r2SCAN + spin-orbit coupling predicts that BaNi2Cu (space group R3m) has a magnetic anisotropy constant of 0.34 MJ/m³, a magnetic anisotropy energy of 0.085 meV per magnetic atom and a spin magnetisation of 0.09 T.

r²SCAN predicts that Ni8In2Sb (space group C2/m, no. 12) has an interband ε2 (0.5 eV) of 61, an interband ε2 (0.75 eV) of 40, an interband ε2 (1 eV) of 33, an interband ε2 (1.25 eV) of 27, an interband ε2 (1.5 eV) of 21 and an interband ε2 (2 eV) of 13.

r²SCAN predicts that Pd4B (space group C2/c) has a resistivity times mean free path along worst axis of 14.7 ×10⁻¹⁶ Ω m².

r2SCAN + spin-orbit coupling predicts that YSbS3 (space group P21/m) (remark: The undoped crystal's own electrons and holes change the coefficient by 10 μV/K or more up to 10¹⁸ per cm³ at 900 K, and the second set's often at heavier doping and lower temperature too. Those values hang on the gap, and on giving electrons and holes the same relaxation time. r2SCAN usually makes a gap too narrow. HSE06 gives these bands a gap of 1.36 eV) has a undoped conductivity over relaxation time (600 K) of 0.00051 ×10¹⁸ per Ω m s and a undoped conductivity over relaxation time (900 K) of 0.022 ×10¹⁸ per Ω m s.

r2SCAN + spin-orbit coupling predicts that CoNi4Cu (space group P4/mmm) has an orbital moments (spins along c, Co) of 0.085 μB and an orbital moments (spins along a, Co) of 0.071 μB.

r2SCAN+rVV10 gives K2TaBr6 (space group P21/c) a net moment of 0.11 μB per atom.

r2SCAN+rVV10 gives the Pnma GeSe(100)/F-43m ScPdSb(110) interface a work of separation of 0.90 J/m², a shortest distance across of 2.49 Å and an interface dipole of -0.11 eV.

PET-OMat-S (machine-learned potential) predicts that CaIn2Te4 (space group I422) has a bulk modulus of 24 GPa.

r²SCAN gives ZrZnPN (space group R-3m) an energy above hull of 25 meV/atom, a cohesive energy of 4.93 eV/atom and a density of 5.53 g/cm³.

r²SCAN predicts that La2CuZn (space group P4/mmm, no. 123) has a states at the Fermi level of 1.06 per eV per atom.

r2SCAN + spin-orbit coupling gives holes in PrAlO3 (space group Pm-3m) a highest power factor over relaxation time (300 K) of 16 ×10¹⁰ W/(m K² s), a highest power factor over relaxation time (600 K) of 50 ×10¹⁰ W/(m K² s) and a highest power factor over relaxation time (900 K) of 83 ×10¹⁰ W/(m K² s).

r²SCAN gives Ta6NbRh (space group Amm2, no. 38) a states at Fermi level with spin-orbit coupling of 0.72 per eV per atom and a cohesive energy with spin-orbit coupling of 7.28 eV/atom.

LDA predicts that chalcopyrite ZnGeAs2 (space group I-42d) has a lattice constant a of 5.596 Å and a lattice constant c of 11.085 Å. Experimentally, it has a = 5.67, c = 11.14 Å (chalcopyrite).

r²SCAN gives Sc2ZrZn (space group P4mm, no. 99) a quadrupole coupling size (Zn) of 4.99 MHz and a highest NQR line (Zn) of 1.50 MHz.

r2SCAN+rVV10 shifted to the HSE06 gap gives K2YbI4 (space group I4/mmm, no. 139) a refractive index at long wavelengths of 1.74, an electronic permittivity of 3.03, a refractive index at 589 nm of 1.79, a birefringence at long wavelengths of 0.023, a birefringence at 589 nm of 0.037 and a Abbe number of 19.

HSE06 gives the Ge 3d5/2 core level of In7GeIrO8 (space group F-43m, no. 216) a binding energy from the valence band top of 29.85 eV.

HSE06 gives the (11-20) surface of InSn (space group P-6m2) (4.9 Å film) a computed band gap of 0.00 eV. When bulk InSn (phase not stated) is measured, the band gap is 0 eV (a metal, no gap).

r²SCAN predicts that Ca2YO3 (space group Immm, no. 71) has a bulk modulus of 131 GPa.

PBEsol predicts that LaTiSiGe2 (space group I-4m2, no. 119) has a density of states within about 0.2 eV of the Fermi level of 0.742 states/eV per atom, a shear modulus (Hill average) of 47.79 GPa, a Young's modulus (Hill average) of 122.1 GPa, an elastic constant C11 of 146.2 GPa, an elastic constant C12 of 90.66 GPa and an elastic constant C13 of 65.51 GPa.

HSE06 predicts that the Mn6Ge2P (10-10) surface (space group P-62m, no. 189) (10.9 Å thick layer) has a computed band gap of 0.00 eV.

r²SCAN gives Ca3Ni2Sn7 (space group Cmmm, no. 65) a colour CIELAB (L*) of 76, a colour CIELAB (a*) of 4, a colour CIELAB (b*) of -6 and a colour CIELAB (C*) of 7.

r²SCAN gives CaSc4Zn5 (space group P4/mmm, no. 123) a unscreened plasma energy of free electrons of 3.94 eV, a least unscreened plasma energy over polarisations of 2.71 eV, a lowest plasmon of 12.86 eV, a sunlight absorbed by an opaque piece of 46 %, a daylight through a 10 nm film of 31 % and a width of hyperbolic range of 0.00 eV.

r2SCAN+rVV10 gives PdIrTe6 (space group R-3) an absorption of a small sphere in water (400 to 700 nm) of 13 μm²/μm³ and an absorption of a small sphere in water (700 to 1350 nm) of 3.3 μm²/μm³.

r2SCAN + spin-orbit coupling predicts that Ba2Y2Ge4O13 (space group C2/c, no. 15) has a valence spin splitting of 0.00 meV, a valence spin splitting coefficient α of 0.00 eV Å, a conduction spin splitting of 0.00 meV and a conduction spin splitting coefficient α of 0.00 eV Å.